Q: What does r2SCAN shifted to the HSE06 gap give for Y2BiF11 (space group Ibam)?
A: The long-wavelength limit of the optical refractive index n_∞ is 1.53, the ε_∞ is 2.36, the n(589 nm) is 1.56, the long-wavelength birefringence is 0.066, the birefringence at a wavelength of 589 nm is 0.070 and the Abbe number V_d is 29.

Q: What does r2SCAN shifted to the HSE06 gap give for Ho2UN4 (space group Pbam)?
A: The long-wavelength limit of the optical refractive index n_∞ is 2.73, the ε_∞ is 7.47, the n(589 nm) is 2.93, the long-wavelength birefringence is 0.075, the birefringence at a wavelength of 589 nm is 0.092 and the absorption threshold for vertical transitions at α = 1 μm⁻¹ is 2.82 eV.

Task: estimate the r2SCAN shifted to the HSE06 gap result for SrNbO2N (space group P42/mcm).
Answer: long-wavelength limit of the optical refractive index n_∞ 2.76, ε_∞ 7.63, n(589 nm) 3.27, long-wavelength birefringence 0.409, birefringence at a wavelength of 589 nm 1.300 and absorption threshold for vertical transitions at α = 1 μm⁻¹ 1.44 eV

Q: What does r2SCAN+U shifted to the HSE06 gap give for Li3CoCr3O8 (space group R-3m)?
A: The long-wavelength limit of the optical refractive index n_∞ is 2.24, the ε_∞ is 5.00, the n(589 nm) is 2.42, the long-wavelength birefringence is 0.305, the birefringence at a wavelength of 589 nm is 0.411 and the absorption threshold for vertical transitions at α = 1 μm⁻¹ is 2.34 eV.

Task: estimate the r2SCAN+rVV10 shifted to the HSE06 gap result for SrSn4Se6 (space group P1).
Answer: long-wavelength limit of the optical refractive index n_∞ 3.12, ε_∞ 9.73, n(589 nm) 4.01, long-wavelength birefringence 0.253, birefringence at a wavelength of 589 nm 0.992 and absorption threshold for vertical transitions at α = 1 μm⁻¹ 1.67 eV

Q: What does r2SCAN+rVV10 shifted to the HSE06 gap give for ScInSe2 (space group R3m)?
A: The long-wavelength limit of the optical refractive index n_∞ is 3.16, the ε_∞ is 9.97, the n(589 nm) is 3.88, the long-wavelength birefringence is 0.212, the birefringence at a wavelength of 589 nm is 0.429 and the absorption threshold for vertical transitions at α = 1 μm⁻¹ is 2.19 eV.

Task: estimate the r2SCAN+rVV10 shifted to the HSE06 gap result for C14H14N2O4S (space group P-1).
Answer: long-wavelength limit of the optical refractive index n_∞ 1.81, ε_∞ 3.28, n(589 nm) 1.90, long-wavelength birefringence 0.238, birefringence at a wavelength of 589 nm 0.327 and Abbe number V_d 8.5

Q: What does r2SCAN+rVV10 shifted to the HSE06 gap give for C20H17ClN2O4 (space group P1)?
A: The long-wavelength limit of the optical refractive index n_∞ is 1.81, the ε_∞ is 3.27, the n(589 nm) is 1.87, the long-wavelength birefringence is 0.256, the birefringence at a wavelength of 589 nm is 0.317 and the Abbe number V_d is 17.

Q: What does r2SCAN+rVV10 shifted to the HSE06 gap give for RaErAgTe3 (space group Cmcm)?
A: The long-wavelength limit of the optical refractive index n_∞ is 2.78, the ε_∞ is 7.72, the n(589 nm) is 3.12, the long-wavelength birefringence is 0.081, the birefringence at a wavelength of 589 nm is 0.055 and the absorption threshold for vertical transitions at α = 1 μm⁻¹ is 2.10 eV.

Task: estimate the r2SCAN+rVV10 shifted to the HSE06 gap result for Sr2ZrSe4 (space group Pbam).
Answer: long-wavelength limit of the optical refractive index n_∞ 2.58, ε_∞ 6.66, n(589 nm) 3.00, long-wavelength birefringence 0.150, birefringence at a wavelength of 589 nm 0.540 and absorption threshold for vertical transitions at α = 1 μm⁻¹ 2.09 eV

Task: estimate the r2SCAN+U+rVV10 shifted to the HSE06 gap result for Al2VBr8 (space group C2/m).
Answer: long-wavelength limit of the optical refractive index n_∞ 1.81, ε_∞ 3.29, n(589 nm) 1.85, long-wavelength birefringence 0.058, birefringence at a wavelength of 589 nm 0.063 and Abbe number V_d 36

Task: estimate the r2SCAN shifted to the HSE06 gap result for Ba5Ru2O9(O2) (space group C2/c).
Answer: long-wavelength limit of the optical refractive index n_∞ 2.19, ε_∞ 4.78, n(589 nm) 2.31, long-wavelength birefringence 0.075, birefringence at a wavelength of 589 nm 0.116 and absorption threshold for vertical transitions at α = 1 μm⁻¹ 2.78 eV